First-principles data

According to HSE06+D3(BJ), a chlorine atom occupying a selenium lattice site (site 5 of 7) in Hf<sub>2</sub>Ta<sub>2</sub>Se<sub>7</sub>Te in Pm (1/14 substitution) has a substitutional energy of -0.4 eV.
According to HSE06, a bismuth atom occupying a zirconium lattice site in ZrTi<sub>2</sub>N<sub>3</sub> in P-3m1 (1/8 substitution) has a substitutional energy of 8.6 eV.